| compound | symmetry | method | energy by which the lowest altermagnetic ordering is favored over its best non-AM competitor [meV per magnetic atom] | mean altermagnetic band splitting [eV] | max. AM spin splitting [eV] |
|---|---|---|---|---|---|
| Mn2Ca2SbAs3 | Imm2 | r2SCAN+rVV10 | 1.7 | 0.006 | 0.10 |
| Fe2CuNaS4 | Pmn21 | r2SCAN meta-GGA | 5.2 | 0.021 | 0.17 |